When n-type carriers in KZn₂BO₃Br₂ (space group R32) is calculated with r2SCAN + spin-orbit coupling, the 600 K Seebeck coefficient when doped to 1e+18 carriers per cubic centimeter is -480 μV K⁻¹, the 600 K Seebeck coefficient when doped to 1e+19 carriers per cubic centimeter is -285 μV K⁻¹ and the 600 K Seebeck coefficient when doped to 1e+20 carriers per cubic centimeter is -114 μV K⁻¹.
When n-type carriers in mullite-type Ga₄Bi₂O₉ is calculated with HSE06 + spin-orbit coupling, the 600 K Seebeck coefficient when doped to 1e+18 carriers per cubic centimeter is -562 μV K⁻¹, the 600 K Seebeck coefficient when doped to 1e+19 carriers per cubic centimeter is -365 μV K⁻¹, the 600 K Seebeck coefficient when doped to 1e+20 carriers per cubic centimeter is -184 μV K⁻¹ and the 600 K Seebeck coefficient when doped to 1e+21 carriers per cubic centimeter is -62 μV K⁻¹.
We ran HSE06 on hole-type charge carriers in MoTbO₄Cl (space group C2/m) and found that its 600 K Seebeck coefficient when doped to 1e+18 carriers per cubic centimeter is 747 μV K⁻¹, its 600 K Seebeck coefficient when doped to 1e+19 carriers per cubic centimeter is 548 μV K⁻¹, its 600 K Seebeck coefficient when doped to 1e+20 carriers per cubic centimeter is 349 μV K⁻¹ and its 600 K Seebeck coefficient when doped to 1e+21 carriers per cubic centimeter is 141 μV K⁻¹.
We ran r2SCAN + spin-orbit coupling on n-type carriers in SnSrS₃ (space group Pnma) (remark: The undoped crystal's own electrons and holes change the coefficient by 10 μV/K or more up to 10¹⁸ per cm³ at 900 K, and the second set's often at heavier doping and lower temperature too. Those values hang on the gap, and on giving electrons and holes the same relaxation time. r2SCAN usually makes a gap too narrow. HSE06 gives these bands a gap of 1.61 eV) and found that its 600 K Seebeck coefficient when doped to 1e+18 carriers per cubic centimeter is -615 μV K⁻¹, its 600 K Seebeck coefficient when doped to 1e+19 carriers per cubic centimeter is -418 μV K⁻¹, its 600 K Seebeck coefficient when doped to 1e+20 carriers per cubic centimeter is -226 μV K⁻¹ and its 600 K Seebeck coefficient when doped to 1e+21 carriers per cubic centimeter is -69 μV K⁻¹.
When n-type carriers in HoRbSe₂ (space group R3̄m) is calculated with HSE06, the 600 K Seebeck coefficient when doped to 1e+18 carriers per cubic centimeter is -615 μV K⁻¹, the 600 K Seebeck coefficient when doped to 1e+19 carriers per cubic centimeter is -417 μV K⁻¹, the 600 K Seebeck coefficient when doped to 1e+20 carriers per cubic centimeter is -226 μV K⁻¹ and the 600 K Seebeck coefficient when doped to 1e+21 carriers per cubic centimeter is -77 μV K⁻¹.
When electrons in In4AsP3 (space group P-43m) is calculated with HSE06 + spin-orbit coupling, the 600 K Seebeck coefficient when doped to 1e+18 carriers per cubic centimeter is -257 μV K⁻¹ and the 600 K Seebeck coefficient when doped to 1e+19 carriers per cubic centimeter is -101 μV K⁻¹.
When holes in LaRhTeO6 (space group P-31c) is calculated with r2SCAN + spin-orbit coupling (remark: The holes are so heavy that they may hop rather than move in bands, which the calculation assumes), the 600 K Seebeck coefficient when doped to 1e+18 carriers per cubic centimeter is 865 μV K⁻¹, the 600 K Seebeck coefficient when doped to 1e+19 carriers per cubic centimeter is 667 μV K⁻¹, the 600 K Seebeck coefficient when doped to 1e+20 carriers per cubic centimeter is 468 μV K⁻¹ and the 600 K Seebeck coefficient when doped to 1e+21 carriers per cubic centimeter is 268 μV K⁻¹.
We ran HSE06 + spin-orbit coupling on holes in CaAlSiO4F (space group C2/c) and found that its 600 K Seebeck coefficient when doped to 1e+18 carriers per cubic centimeter is 777 μV K⁻¹, its 600 K Seebeck coefficient when doped to 1e+19 carriers per cubic centimeter is 579 μV K⁻¹, its 600 K Seebeck coefficient when doped to 1e+20 carriers per cubic centimeter is 382 μV K⁻¹ and its 600 K Seebeck coefficient when doped to 1e+21 carriers per cubic centimeter is 200 μV K⁻¹.